DFT results

Crystal  Symmetry  Method  Remark  Result
monoclinic BiCu8  P21/c  r²SCAN  -  magnetic moment 0.00 μB/formula unit
tetragonal Ba4Sb2O  P4/nmm  r²SCAN  -  total spin moment 0.00 μB per formula unit
Hf2Zr2WC5  C2/m  r²SCAN  -  net magnetic moment 0.00 μB per formula unit
monoclinic cesium dibromochloride  P2/m  r2SCAN+rVV10  -  magnetic moment 0.00 μB per formula unit
monoclinic CoFe5MnGe  P2/m  BEEF-vdW  another spin order may be lower  total magnetic moment 15.56 μB per formula unit
MgCd4Se5  P3m1  r²SCAN  -  magnetic moment per formula unit 0.00 μB
rhombohedral Sn2Pd3Co3  R3m  RPBE  another spin order may be lower  magnetic moment per formula unit 4.25 μB
hexagonal Nb2NaCS2  P63/mmc  GGA-PBEsol  -  total spin moment 0.00 μB per formula unit
NiAg71Al8  Pm  r²SCAN  -  net magnetisation 0.00 μB per formula unit
monoclinic OsBiSr2O6  C2/m  r²SCAN  -  total magnetic moment per formula unit 0.00 μB
orthorhombic AmMnS3  Pnma  r²SCAN  -  magnetic moment per formula unit 10.0 μB
tetragonal TaTi2Ge  P4/mmm  r²SCAN  -  total magnetic moment per formula unit 0.00 μB
beta-manganese pyrovanadate  C2/m  HSE  -  magnetic moment 10.00 μB per formula unit
rhombohedral Ni3MgLi4O8  R-3m  r2SCANh  -  total spin moment 2.00 μB per formula unit
trigonal Ti2VSi2C5  P3m1  r²SCAN  another spin order may be lower  magnetic moment 0.88 μB/formula unit
hexagonal GaMnWC  P-6m2  GGA-PBEsol  another spin order may be lower  net moment 1.38 μB/formula unit
monoclinic GaInSe  C2/m  r2SCAN+rVV10  -  total magnetic moment per formula unit 0.00 μB
orthorhombic Cu2CaO3  Pmmn  r2SCAN+U  -  magnetic moment 0.00 μB per formula unit
monoclinic K5As4  C2/m  GGA-PBEsol  -  net magnetic moment 0.00 μB per formula unit
orthorhombic Th2Si3S  Cmcm  DFT-LDA  -  net moment per formula unit 0.00 μB
orthorhombic BeAs  Cmcm  r²SCAN  -  magnetic moment 0.00 μB/formula unit
orthorhombic Ni4RhFe  Amm2  WC  -  magnetic moment per formula unit 6.18 μB
orthorhombic VTi2O5  Cmcm  r2SCAN+U  -  total magnetic moment 3.00 μB per formula unit
tetragonal Mo2PuSi2C  P4/mmm  r²SCAN  -  total magnetic moment 0.00 μB/formula unit